Computed values

[DFT (r2SCAN)] tetragonal yttrium bismuth oxide YBiO₄ (space group I4₁/a): electron band mass = 0.41 m₀
[DFT (r2SCAN)] RuIn3 (space group P42/mnm): electron band mass = 1.20 m₀
[r²SCAN+U] triclinic RbWF₆ (rubidium hexafluorotungstate(V)) (space group P1̄): electron band mass = 18.00 m₀
[DFT (r2SCAN)] hexagonal strontium aluminum phosphide SrAl₂P₂ (space group P6₃/mmc): electron band mass = 0.38 m₀
[DFT (r2SCAN)] monoclinic Hg₂SiF₈ (space group C2/m): electron band mass = 0.53 m₀
[rVV10] triclinic C₉H₇As₃ (space group P1̄) (remark: doubtful): electron band mass = 1.26 m₀
[vdW-DF3-opt1] MgIn2ZrN4 (space group Pmm2) (remark: doubtful: the gap is so narrow that the bands may be inverted): electron band mass = 0.10 m₀
[r²SCAN+U] monoclinic MnGaTeO₆ (space group C2/c): electron band mass = 1.20 m₀
[r²SCAN+rVV10] triclinic C₂₂H₂₈I₂N₄O₂PtS₂ (space group P1̄): electron band mass = 7.40 m₀
[HSE06+D3(BJ)] rhombohedral ordered TlGaS₀.₅Se₁.₅ (space group R3m): electron band mass = 0.11 m₀
[r²SCAN+rVV10] rhombohedral rubidium tin bromide Rb₆SnBr₈ (space group R3̄): electron band mass = 2.50 m₀
[DFT (r2SCAN)] monoclinic BaHfGe₂O₇ (space group C2): electron band mass = 0.45 m₀